Computed values

PBE+U run on thallium manganese fluoride (TlMnF4) in P-43m, No. 215 finished: net moment = 0.00 μB/formula unit
DFT (PBE) run on dysprosium cobalt boride (DyCo2B2) in I4/mmm, No. 139 (remark: 4f moments left out) finished: net moment = 0.00 μB/formula unit
r2SCAN+rVV10 run on chromium bismuth arsenide (CrBi3As) in P-1, No. 2 finished: net moment = 1.17 μB/formula unit
r2SCAN meta-GGA run on Li4SrPt in P6/mmm finished: net moment = 0.00 μB/formula unit
r2SCAN meta-GGA run on lithium zirconium nitride (Li2Zr5N7) in C2/m, No. 12 finished: net moment = 0.00 μB/formula unit
PBE+U run on MnFeB2O6 in P-1, No. 2 finished: net moment = 0.00 μB/formula unit
r2SCAN+rVV10 run on strontium tin arsenide (SrSnAs2) in P2/m, No. 10 finished: net moment = 0.00 μB/formula unit
r2SCAN+rVV10 run on monoclinic ZnMoO4 finished: net moment = 0.00 μB/formula unit
r2SCAN meta-GGA run on silver ruthenium fluoride (AgRuF6) in R-3, No. 148 finished: net moment = 0.00 μB/formula unit
r2SCAN meta-GGA run on EuAsO4 in Cmcm, No. 63 finished: net moment = 6.0 μB/formula unit
r2SCAN meta-GGA run on intermetallic V2MnCo3Ga2 in Pn-3m, No. 224 finished: net moment = 2.0 μB/formula unit
r2SCAN meta-GGA run on intermetallic Li2AgBi in Cmcm, No. 63 finished: net moment = 0.00 μB/formula unit
HSE06 hybrid DFT run on cobalt oxide (Co3O4) in Fd-3m, No. 227 (remark: doubtful: the run may have ended in a false, metastable or unconverged electronic or spin state; other calculations of this phase find no net moment) finished: net moment = 3.00 μB/formula unit
r2SCAN meta-GGA run on intermetallic PtAuHg2 in I4/mmm, No. 139 finished: net moment = 0.00 μB/formula unit
r2SCAN+U run on Cu2HgO4 in I41/amd finished: net moment = 0.00 μB/formula unit
r2SCAN meta-GGA run on barium silver arsenide (BaAg4As2) in P42/mnm, No. 136 finished: net moment = 0.00 μB/formula unit
r2SCAN meta-GGA run on intermetallic Cs4Na2Tl2Pb7 in C2, No. 5 finished: net moment = 0.00 μB/formula unit
r2SCAN meta-GGA run on lanthanum nickel antimonide (La12Ni6Sb) in Im-3, No. 204 finished: net moment = 0.00 μB/formula unit
r2SCAN meta-GGA run on calcium copper gallium antimonide (Ca2Cu3GaSb) in P63/mmc, No. 194 finished: net moment = 0.00 μB/formula unit
r2SCAN meta-GGA run on hafnium chromium nitride (Hf5Cr2N3) in R-3m, No. 166 (remark: another spin order may be lower) finished: net moment = 5.08 μB/formula unit
r2SCAN meta-GGA run on Lu8CuGe3O20 in P1, No. 1 (remark: the magnetic order is undecided) finished: net moment = 3.00 μB/formula unit
r2SCAN meta-GGA run on Ca2P2Se6 in P21/c, No. 14 finished: net moment = 0.00 μB/formula unit
r2SCAN meta-GGA run on Ni2H in P4/nmm finished: net moment = 0.8 μB/formula unit
r2SCAN meta-GGA run on Co6Si2B in P-62m, No. 189 finished: net moment = 0.00 μB/formula unit